Calculated properties

formula & symmetry & theory & result \\
\hline
Ba6Pd2Ga & Fmmm, #69 & r2SCAN+rVV10 & unit-cell volume (36 atoms) 1445 Å³; volume per atom 40.15 Å³ \\
LaYO3 & P3m1 & DFT-PBEsol & cell volume V 73.12 Å³; number of formula units Z 1 \\
CaMg2Sb2 & P-3m1, #164 & DFT-PBEsol & volume of the unit cell 139.3 Å³; number of atoms in the cell 5 \\
AgBa2Fe2N3 & Cc, #9 & MACE-MPA-0 (machine-learned potential) & unit cell volume 570.7 Å³; number of atoms in the cell 32; volume per atom 17.83 Å³ \\